First-principles data

Q: What does r2SCAN+rVV10 give for a film of Na(100) [Im-3m] on Cu3Au(100) [Pm-3m]?
A: The work of separation is 1.35 J/m², the shortest distance across is 2.74 Å and the contact potential is -2.25 eV.

Q: What does r2SCAN+rVV10 give for a film of GaAs(100) [F-43m] on Cu2CdGeSe4(001) [I-42m]?
A: The work of separation is 1.21 J/m², the shortest distance across is 2.34 Å and the interface dipole is 0.594 eV.

Task: estimate the r2SCAN+rVV10 result for a film of BaMg2Bi2(10-11) [P-3m1] on SrTa2O6(100) [Pnma].
Answer: work of separation 0.78 J/m² and shortest distance across 1.99 Å

Q: What does r2SCAN+rVV10 give for a film of ScB2(0001) [P6/mmm] on ZrO2(110) [P21/c] (remark: this method failed a lab check: work of separation)?
A: The work of separation is 1.97 J/m².

Q: What does r2SCAN+rVV10 give for a film of BaMg2Sb2(10-11) [P-3m1] on InI(010) [Cmcm]?
A: The work of separation is 0.444 J/m², the shortest distance across is 3.05 Å and the interface dipole is -0.213 eV.

Q: What does r2SCAN+rVV10 give for a film of Ti4O5(001) [I4/m] on Cr3Si(100) [Pm-3n]?
A: The work of separation is 3.71 J/m², the shortest distance across is 1.97 Å and the contact potential is -1.82 eV.

Q: What does r2SCAN+rVV10 give for a film of PtP2(110) [Pa-3] on MoSe2(0001) [P63/mmc], coincidence cell 2?
A: The work of separation is 0.356 J/m², the shortest distance across is 2.57 Å and the interface dipole is 0.457 eV.

Task: estimate the r2SCAN+rVV10 result for a film of ZnSb2O6(100) [P42/mnm] on Ge(100) [Fd-3m].
Answer: work of separation 2.02 J/m², shortest distance across 1.71 Å and interface dipole 2.39 eV

Q: What does r2SCAN+rVV10 give for Fm-3m KCl(100) on P213 FeSi(100), fit 3?
A: The work of separation is 0.404 J/m², the shortest distance across is 2.52 Å and the interface dipole is -1.79 eV.

Q: What does r2SCAN+rVV10 give for a film of MgSe2(100) [Pa-3] on GeF2(011) [P212121]?
A: The work of separation is 0.514 J/m², the shortest distance across is 1.98 Å and the interface dipole is 0.0355 eV.

Q: What does r2SCAN+rVV10 give for a film of TiRu(110) [Pm-3m] on GeTe(11-20) [R3m] (remark: this method failed a lab check: work of separation)?
A: The work of separation is 2.47 J/m².

Q: What does r2SCAN+rVV10 give for a film of Te2SO7(010) [Pmn21] on CdSe(10-10) [P63mc]?
A: The work of separation is 0.13 J/m², the shortest distance across is 3.15 Å and the interface dipole is -0.20 eV.

Task: estimate the r2SCAN+rVV10 result for a film of CdTe(110) [F-43m] on TlBr(110) [Pm-3m].
Answer: work of separation 0.280 J/m², shortest distance across 2.74 Å and interface dipole 0.457 eV

Q: What does r2SCAN+rVV10 give for a film of BaSiO3(001) [P212121] on CaGeN2(101) [I-42d]?
A: The work of separation is 1.34 J/m², the shortest distance across is 2.29 Å and the interface dipole is -0.12 eV.

Q: What does r2SCAN+rVV10 give for P63mc InN(10-10) on P21/c La2SiO5(010)?
A: The work of separation is 0.91 J/m², the shortest distance across is 2.22 Å and the interface dipole is 1.13 eV.

Q: What does r2SCAN+rVV10 give for a film of WP2(010) [Cmc21] on MgSe2(100) [Pa-3] (remark: this method failed a lab check: work of separation)?
A: The work of separation is 0.46 J/m².